Simulation summary

Interstitial O in Cs3IO5 (Cmcm) was studied in HSE06, where its transition level above valence band (-1/-2) equals 2.18 eV and its transition level below conduction band (-1/-2) equals 1.80 eV.
Within HSE06, Na2CrPN4 (I-4) is found to have a theoretical band gap of 1.46 eV.
CsBeVSe3 (Cmcm) was studied in r2SCAN+rVV10, where its distance to the next valence band of its spin equals 0.13 eV.
Mg2Y3Ag intermetallic (P4/mmm, tetragonal) was studied in PBEsol, where its volume equals 25.2 Å³ per atom.
Within r2SCAN+rVV10, Pd(NO3)2 (P21/c) is found to have a mean phonon frequency (Pd) of 190 cm-1, a mean phonon frequency (N) of 920 cm-1 and a mean phonon frequency (O) of 518 cm-1.
Electrons in LaTaS4 (I41/amd) was studied in r2SCAN + spin-orbit coupling, where its Seebeck coefficient at 900 K (doping 1e+18 per cm³) equals -607 μV/K, its Seebeck coefficient at 900 K (doping 1e+19 per cm³) equals -410 μV/K, its Seebeck coefficient at 900 K (doping 1e+20 per cm³) equals -219 μV/K and its Seebeck coefficient at 900 K (doping 1e+21 per cm³) equals -61 μV/K.
Within r2SCAN, Sc2CoAs (scandium cobalt arsenide) (Amm2, orthorhombic) is found to have a plasma frequency of 1.43 eV, a rms Fermi velocity of 2.35 ×10⁵ m/s, a resistivity times mean free path of 62.4 ×10⁻¹⁶ Ω m², a lowest plasma frequency of 0.85 eV, a highest plasma frequency of 1.91 eV and a resistivity times mean free path along best axis of 43.7 ×10⁻¹⁶ Ω m².
Within r2SCAN+rVV10 shifted to the HSE06 gap, nitric acid monohydrate ((H3O)NO3) (Pna21, orthorhombic) is found to have a refractive index at long wavelengths of 1.59, an electronic permittivity of 2.53, a refractive index at 589 nm of 1.61, a birefringence at long wavelengths of 0.241, a birefringence at 589 nm of 0.255 and a Abbe number of 45.
Within MS2, rubidium germanium chloride (RbGeCl3) (R-3, rhombohedral) (remark: doubtful: it includes the strain energy of another functional's geometry) is found to have a formation energy of -1.38 eV per atom.
ZnNiPdF6 (zinc nickel palladium fluoride) (P-31c, trigonal) was studied in r2SCAN+U, where its quadrupole coupling size (Ni) equals 0.149 MHz, its highest NQR line (Ni) equals 0.075 MHz, its field gradient Vzz (F) equals -9.47 ×10²¹ V/m² and its field gradient's asymmetry (F) equals 0.72.
Within r2SCAN, Y2Ge2O7 (C2/m) is found to have an electron density of states mass of 0.46 m_e, an effective density of conduction states at 300 K of 7.8e+18 per cm³, a distance to the next conduction band of 1.61 eV, a hole mass of 3.9 m_e, a hole density of states mass of 6.4 m_e and an effective density of valence states at 300 K of 4.1e+20 per cm³.
Within r2SCAN+U, Mn4SiO7 (P63, hexagonal) (at 300 kelvin) is found to have a cubic forces at classical thermal displacements percent of harmonic of 15, a four phonon percent of heat carrying phonons scattering of 7 and a tunnelling percent of conductivity of 12.